First-principles data

Compound; Space group; Functional; Electric field gradient V_zz at Gd [×10²¹ V/m²]; Electric field gradient asymmetry η at the gadolinium nucleus; Size of the Gd NMR quadrupolar coupling C_Q [MHz]; Highest Gd NQR frequency [MHz]; Electric field gradient V_zz at C [×10²¹ V/m²]; Electric field gradient asymmetry η at the carbon nucleus
Gd₂Fe₁₇C₃; R3̄m, rhombohedral; DFT-r2SCAN; 15.2; 0.00; 468; 234; 1.09; 0.19